Computed values

crystal; symmetry; case; theory; remark; result
rhombohedral Zr4C2Bi; R-3m; -; r²SCAN; -; computed band gap including spin-orbit coupling 0.00 eV
Mg4NiIn; Immm; -; r²SCAN; -; formation energy -0.13 eV per atom
tetragonal CsNa8B21O36; I-4; cesium monovacancy, growth conditions giving the lowest defect formation energy; r2SCAN with HSE06 band edges; further charges may be stable; "defect formation energy at the valence band maximum (q = 0) 1.72 eV; defect formation energy at the valence band maximum (q = -1) 3.84 eV"
Pd3Sn on GaSb(110); -; -; r2SCAN with HSE06 band edges; this method failed its lab check; "electron Schottky barrier 0.43 eV; hole Schottky barrier 0.10 eV"
monoclinic Ca4BiAsBr2; P2/m; -; r2SCAN+rVV10; -; "distance to the convex hull 73 meV/atom; crystal binding energy relative to isolated atoms 3.80 eV per atom; mass density 4.17 g/cm3; E_form (SOC) -1.616 eV per atom"
rhombohedral LaIr3Si7(11-23); R-3c; terminated by Si over La, from the bulk band edges; r²SCAN; -; surface electron affinity (EA) 3.03 eV
SrGeSe2; Pmn21; -; r2SCAN+rVV10; -; atomic volume 27.3 Å3/atom
tetragonal MnPd6Sb; P4/mmm; -; r²SCAN; -; "zz component of the Mn electric-field-gradient tensor in its principal axis system -0.87 ×10²¹ V/m²; η of the EFG at Mn 0.24; magnitude of CQ(Mn) 6.98 MHz; highest Mn NQR frequency 2.07 MHz; zz component of the Sb electric-field-gradient tensor in its principal axis system -0.18 ×10²¹ V/m²; η of the EFG at Sb 0.29"
monoclinic CsW(PO4)2; C2/m; -; HSE; -; computed energy band gap 1.75 eV
tetragonal LiYbNb2O6F; I-4m2; -; r²SCAN; -; "Yb 5d orbital occupancy per atom 0.8; normalized first moment of the occupied Yb 5d projected density of states about EF -6.38 eV; Yb 4f orbital occupancy per atom 13.7; normalized first moment of the occupied Yb 4f projected density of states about EF -0.44 eV; Nb 4d orbital occupancy per atom 2.6; normalized first moment of the occupied Nb 4d projected density of states about EF -6.65 eV"
CuAl(001) grown on ThO2(111); -; -; r2SCAN+rVV10; -; "shortest film–substrate distance 1.86 Å; interface dipole potential step ΔV 1.49 eV"
BaSrGe; Pnma; holes; HSE06 with spin–orbit coupling; -; "thermoelectric power at room temperature and a carrier density of 1e+18 cm⁻³ 393 uV/K; thermoelectric power at room temperature and a carrier density of 1e+19 cm⁻³ 204 uV/K; thermoelectric power at room temperature and a carrier density of 1e+20 cm⁻³ 65 uV/K"
CaTiTeO6; P312; electrons; HSE06 with spin–orbit coupling; -; "maximum PF/τ at room temperature 4.4 ×10¹⁰ W/(m K² s); maximum PF/τ at 600 K 12 ×10¹⁰ W/(m K² s); maximum PF/τ at 900 K 18 ×10¹⁰ W/(m K² s)"
trigonal GaSiAsS; P3m1; -; r2SCAN+rVV10; -; "vibrational contribution to the free energy at 50 K 44 meV/atom; vibrational contribution to the free energy at 100 K 41 meV/atom; vibrational contribution to the free energy at 200 K 26 meV/atom; vibrational contribution to the free energy at 298 K 2 meV/atom; vibrational contribution to the free energy at 600 K -113 meV/atom; vibrational contribution to the free energy at 1000 K -323 meV/atom"
rhombohedral LaZr2Co9; R-3m; -; r²SCAN; -; "Co 3d orbital occupancy per atom 7.8; normalized first moment of the occupied Co 3d projected density of states about EF -2.60 eV"
monoclinic HfTaNb4; C2/m; -; r²SCAN; -; formation energy 0.04 eV per atom
monoclinic Cs2Tl2Se3; C2/m; -; r2SCAN+rVV10; -; band center ε_4p − E_VBM of occupied Se states -1.88 eV
W2Co2NiRh; C2; -1.6% biaxial strain in the (001) plane; r²SCAN; -; "longest Co–X distance (X = first-shell neighbor) 2.663 Å; lattice strain perpendicular to the (001) planes 1.151 %"
trigonal Am2O2Se; P-3m1; -; r²SCAN; -; "ωp 1.35 eV; root-mean-square Fermi velocity 1.51 ×10⁵ m/s; electrical resistivity times electron MFP 42.7 ×10⁻¹⁶ Ω m²; lowest Drude plasma frequency 1.22 eV; largest principal value of ωp 1.40 eV; product of resistivity and electron mean free path along the most favourable axis 41.0 ×10⁻¹⁶ Ω m²"
orthorhombic GeO(010); P212121; -; r²SCAN; -; VBM depth below vacuum 5.57 eV
rhombohedral Li5HF4; R-3m; -; GGA-PBEsol; -; static k value 9.9
Y6CrGe2S14; P1; -; r²SCAN; -; "elastic tensor component C11 63.1 GPa; elastic tensor component C12 56.8 GPa; elastic tensor component C13 55.6 GPa; elastic tensor component C22 119 GPa; elastic tensor component C23 41.4 GPa; elastic tensor component C33 118 GPa"
monoclinic SrMn4O8; C2/m; -; HSE; -; maximum magnitude of the atomic-sphere moment μ(Mn) 3.34 μ_B
monoclinic Na3Cd2AsO6; C2/m; interstitial oxygen, growth conditions giving the lowest defect formation energy; r2SCAN with HSE06 band edges; -; "defect formation energy at the valence band maximum (q = +1) 1.70 eV; defect formation energy at the valence band maximum (q = 0) 2.70 eV; defect formation energy at the valence band maximum (q = -1) 5.39 eV; defect formation energy at the valence band maximum (q = -2) 8.58 eV"